First-principles data

GaAl$_4$P$_2$Sb$_3$ (#160)
functional: PBEsol
cell volume (hexagonal axes): 762.3 Å³
number of formula units Z: 3
volume per atom: 25.41 Å³